Computed values

1. Al2SeS [R3m, #160]: PBE+D3(BJ) calculated minimum direct energy gap 2.425 eV
2. zinc-blende SiC: HSE06 calculated minimum direct energy gap 5.747 eV [experiment: smallest direct gap 6.0 eV (3C, 298 K)]
3. rutile SnO2 [P42/mnm]: revPBE calculated minimum direct energy gap 0.841 eV [experiment: band gap 3.62 eV (rutile, 298 K)]
4. MgHg2S3(11-20) [P3m1, #156], d_slab = 4.1 Å: HSE06@PBE calculated minimum direct energy gap 2.753 eV
5. GeSb2Te4 [R3m], sheet, 1 layer: LDA calculated minimum direct energy gap 0.539 eV
6. GaAlN2 [P4/mmm, #123], external pressure of 5 GPa: HSE06@PBE calculated minimum direct energy gap 3.638 eV
7. RbCuTe [P4/nmm, #129], -0.5% (001) biaxial strain: HSE06 calculated minimum direct energy gap 1.172 eV
8. layered LiCoO2: PBEsol0 calculated minimum direct energy gap 4.820 eV
9. Janus PtSSe [P3m1, #156], two-dimensional (2D) nanosheet, 1-layer slab: PBE calculated minimum direct energy gap 1.654 eV
10. alpha-ZrNI [Pmmn, #59]: PBE+D3(BJ) calculated minimum direct energy gap 1.253 eV
11. Mo4S3Te5 [Cm, #8]: LDA calculated minimum direct energy gap 0.839 eV
12. rock-salt MgS: HSE06@PBE calculated minimum direct energy gap 4.956 eV